Computed values

tetragonal Au1 Cu2 Ge1 S4 (No. 121) | DFT (r2SCAN) | per-atom electron population of the occupied Ge(4p) states 2.2 | per-atom electron population of the occupied S(3p) states 4.7 | centre of gravity of the occupied S 3p states with respect to the Fermi energy -4.01 eV
NdRh2Ge2 (I4/mmm) | DFT (r2SCAN) | average QTAIM atomic volume of Nd 19.3 Å³ | average QTAIM atomic volume of Rh 18.6 Å³ | average QTAIM atomic volume of Ge 16.9 Å³
monoclinic K2 O3 S1 W1 (No. 12) | GW (G0W0@r2SCAN) | theoretical minimum direct band gap 6.12 eV | quasiparticle weight at the valence band maximum 0.79 | quasiparticle weight at the conduction band minimum 0.82 | theoretical electronic band gap Eg with SOC included 6.06 eV | theoretical smallest same-k valence-to-conduction gap with SOC 6.06 eV
β-MoTe2(001) with a BaMoO3(110) overlayer | r2SCAN+rVV10 | work of separation W_sep 0.44 J/m2 | minimum atom–atom distance between film and substrate 2.86 Å | contact potential difference -1.19 eV
monoclinic C2 Hf8 O1 (No. 12), point defect Cl(i) | DFT (r2SCAN) | interstitial chlorine binding energy 0.63 eV | effective volume of one added chlorine atom 11.4 Å³ | change in total magnetic moment of the cell on adding one Cl atom 0.00 μ_B
hexagonal intermetallic Zr3NiAu2Zn3 (No. 189) | DFT (r2SCAN) | average QTAIM atomic volume of Zr 14.3 Å³ | average QTAIM atomic volume of Ni 16.0 Å³ | average QTAIM atomic volume of Au 25.3 Å³ | average QTAIM atomic volume of Zn 15.5 Å³
orthorhombic copper zinc plutonium oxide (CuZnPu2O8) (No. 65) | r2SCAN+U | average volume per atom 12.2 Å^3/atom
Be2La2O5 (C2/c) | BEEF-vdW | theoretical largest spacing between adjacent energy levels near the Fermi level 3.775 eV | theoretical gap between the highest occupied and lowest unoccupied levels 3.775 eV
Ca3Pd3Ga8 (Immm) | DFT (r2SCAN) | bare plasma frequency ωpl 3.78 eV | root mean square (RMS) electron velocity on the Fermi surface 6.13 ×10⁵ m/s | electrical resistivity times electron MFP 22.4 ×10⁻¹⁶ Ω m² | lowest free-carrier plasma energy 3.00 eV | ħω_p (max) 4.53 eV | ρ0λ along the best axis 15.0 ×10⁻¹⁶ Ω m²
monoclinic Hf(SeO3)2 (hafnium(IV) selenite) (No. 14), (0 0 1)-oriented surface, top layer Se (out of SeO), then O, O (out of SeO) and O, from the bulk band edges | hybrid DFT (HSE06) | surface electron affinity χ 1.79 eV
tetragonal barium niobium arsenide (BaNbAs) (No. 129) | r2SCAN+rVV10 | unscreened Drude plasma frequency ħω_p 2.36 eV | smallest principal value of unscreened ħω_p 1.03 eV | lowest plasmon energy 11.27 eV | fraction of incident sunlight absorbed by an opaque specimen 59 % | visible light transmission (VLT) through a 10 nm film 37 % | hyperbolic bandwidth 0.00 eV
BiI3/In2Se3-oct vdW heterojunction | r2SCAN+rVV10 | adhesion energy 10.63 meV/Å^2 | interlayer distance 3.596 Å | interface dipole -0.092 eV
monoclinic intermetallic Sr2Ag6InGa (No. 12) | DFT (r2SCAN) | shortest Ag–Ga bond length 2.59 Å | shortest Ag–In bond length 2.75 Å | shortest Sr–Ag bond length 3.36 Å
Al2O3 glass, point defect Si(O) | hybrid DFT (HSE06) (remark: this method failed its lab check; a learned potential made the glass) | standard deviation of the thermodynamic transition level ε(+2/+1) with respect to the VBM, over sites 0.36 eV | standard deviation of the thermodynamic transition level ε(+1/0) with respect to the VBM, over sites 0.44 eV | standard deviation of the thermodynamic transition level ε(0/-1) with respect to the VBM, over sites 0.20 eV | standard deviation of the thermodynamic transition level ε(-1/-2) with respect to the VBM, over sites 0.30 eV | standard deviation of the thermodynamic transition level ε(+2/0) with respect to the VBM, over sites 0.35 eV | standard deviation of the thermodynamic transition level ε(0/-2) with respect to the VBM, over sites 0.18 eV
Sc6PN2S3 (C2/m) | DFT (r2SCAN) | bare plasma frequency ωpl 2.86 eV | root mean square (RMS) electron velocity on the Fermi surface 4.21 ×10⁵ m/s | electrical resistivity times electron MFP 27.2 ×10⁻¹⁶ Ω m² | lowest free-carrier plasma energy 2.57 eV | ħω_p (max) 3.26 eV | ρ0λ along the best axis 20.3 ×10⁻¹⁶ Ω m²
orthorhombic rubidium neodymium mercury telluride (RbNdHgTe3) (No. 63) | hybrid DFT (HSE06) (remark: 4f levels left out) | theoretical band gap 1.63 eV
monoclinic ordered ZnS0.6Te0.4 (No. 5) | PET-OMat-S (machine-learned potential) | lowest q = 0 optical phonon frequency ν_opt (minus sign if imaginary) 68.56 cm-1
BaSn4Te5 (Immm), 119Sn Mössbauer spectrum | r2SCAN+rVV10 | site-averaged isomer shift δIS (CaSnO3 or SnO2 reference) 3.60 mm/s
tetragonal barium nickel arsenide (BaNi6As2) (No. 123) | DFT (r2SCAN) | magnetization 0.16 T | electron spin polarisation at εF -21 %
monoclinic hafnium cobalt nickel silicide (Hf3Co2Ni4Si6) (No. 12), point defect Zn(Ni) (site 1 of 2), 1 in 12 | DFT (PBEsol) | DOS within ~0.4 eV of EF 0.600 states/eV per atom | spin polarisation of the electronic states near the Fermi level -3.14 % | net spin magnetic moment per cell 2.441 μ_B | highest spin moment of any atom 0.393 μ_B
R-3m RbHoO2(10-14) on Pnma BaSi2O5(100) | r2SCAN+rVV10 | work of separation W_sep 0.712 J/m2 | minimum atom–atom distance between film and substrate 2.48 Å | interface dipole 0.627 eV
Ga4GeO8(001) grown on TaRuSb(110) | r2SCAN+rVV10 with HSE06 band edges | valence-band offset (film minus the substrate) -3.12 eV | conduction-band offset (film minus the substrate) -0.117 eV
tetragonal intermetallic TaMnNi6 (No. 123) | DFT (r2SCAN) | theoretical band gap 0.00 eV
trigonal intermetallic Mn4NiCu5 (No. 156) | MACE-MPA-0 (machine-learned potential) (remark: not the ground state) | second-order elastic constant C44 38.55 GPa | ν (Hill average) 0.287 | polycrystalline longitudinal sound velocity 4.196 km s⁻¹ | isotropic aggregate VS 2.295 km s⁻¹ | θD^el 333.4 K
orthorhombic In2Mo3O12 (indium(III) molybdate) (No. 60) | hybrid DFT (HSE06) | electronic contribution to the dielectric constant 2.87 | refractive index n 1.69 | linear birefringence 0.025 | sub-gap reflectivity R 0.066 | clamped-ion polarisability 28.9 Å³ per formula unit
monoclinic terbium copper sulfide (TbCuS2) (No. 14) | DFT (r2SCAN) | 44 component of the elastic stiffness tensor in Voigt notation 49.0 GPa | 55 component of the elastic stiffness tensor in Voigt notation 41.0 GPa | 66 component of the elastic stiffness tensor in Voigt notation 56.2 GPa | 15 component of the elastic stiffness tensor in Voigt notation 6.5 GPa | 25 component of the elastic stiffness tensor in Voigt notation -0.2 GPa | 35 component of the elastic stiffness tensor in Voigt notation -7.8 GPa
BaSrZrNbO6 (F-43m) | DFT (r2SCAN) | magnitude of CQ(O) 0.641 MHz | max. NQR freq. (O) 0.184 MHz
CuO (P42/mmc), (201) surface, ending in O over Cu, from the bulk band edges | hybrid DFT (HSE06) | surface electron affinity χ 4.47 eV
orthorhombic intermetallic ZrWMo (No. 74) | DFT (r2SCAN) | maximum ρλ over the transport axes 13.9 ×10⁻¹⁶ Ω m²
hexagonal manganese gallium carbide (Mn2Ga2C) (No. 194) | DFT (r2SCAN) | bulk elastic modulus 119 GPa
monoclinic intermetallic Fe2Ni5Pt2 (No. 12) | hybrid DFT (HSE06) | theoretical band gap 0.00 eV
monoclinic La1 Ni1 O6 Te1 (No. 5) | hybrid DFT (HSE06) | largest magnitude of the magnetisation integrated over one Ni-centred atomic sphere 0.89 μ_B